r2SCAN run on SrHf(PO4)2 (C2/m) finished: pressure coefficient of the band gap dE_g/dP = 17.0 meV/GPa, computed ∂E_g/∂(ln V) = -1.01 eV, computed dE_g^dir/d ln V = -1.01 eV, bulk modulus under hydrostatic loading = 59.4 GPa
r2SCAN run on La4Si2O7Se3 (I41/amd, #141) finished: pressure coefficient of the band gap dE_g/dP = 18.7 meV/GPa, computed ∂E_g/∂(ln V) = -1.97 eV, computed dE_g^dir/d ln V = -1.88 eV, bulk modulus under hydrostatic loading = 105 GPa
r2SCAN+U run on MgNiFe4O8 (R3m, #160) finished: pressure coefficient of the band gap dE_g/dP = -9.0 meV/GPa, computed ∂E_g/∂(ln V) = 1.66 eV, computed dE_g^dir/d ln V = -0.41 eV, log-log slope of magnetic moment versus volume = 0.08, bulk modulus under hydrostatic loading = 183 GPa
r2SCAN run on Al11O15N (P1, #1) finished: pressure coefficient of the band gap dE_g/dP = 40.9 meV/GPa, computed ∂E_g/∂(ln V) = -8.98 eV, bulk modulus under hydrostatic loading = 220 GPa
r2SCAN+rVV10 run on BaSrTe2 (R-3m, #166) finished: pressure coefficient of the band gap dE_g/dP = -64.9 meV/GPa, computed ∂E_g/∂(ln V) = 2.23 eV, computed dE_g^dir/d ln V = 1.92 eV, bulk modulus under hydrostatic loading = 34.4 GPa
r2SCAN+rVV10 run on Pb2(HF2)(PF6)F2 (P-1, #2) finished: pressure coefficient of the band gap dE_g/dP = 0.9 meV/GPa, computed ∂E_g/∂(ln V) = -0.04 eV, computed dE_g^dir/d ln V = -0.04 eV, bulk modulus under hydrostatic loading = 42.9 GPa
r2SCAN run on MgMnHfS4 (Imma, #74) finished: pressure coefficient of the band gap dE_g/dP = -52.8 meV/GPa, computed ∂E_g/∂(ln V) = 3.77 eV, computed dE_g^dir/d ln V = 3.77 eV, log-log slope of magnetic moment versus volume = 0.15, bulk modulus under hydrostatic loading = 71.3 GPa
r2SCAN+U run on CoVO4 (Cmcm, #63) finished: pressure coefficient of the band gap dE_g/dP = 2.1 meV/GPa, computed ∂E_g/∂(ln V) = -0.25 eV, computed dE_g^dir/d ln V = -0.42 eV, bulk modulus under hydrostatic loading = 118 GPa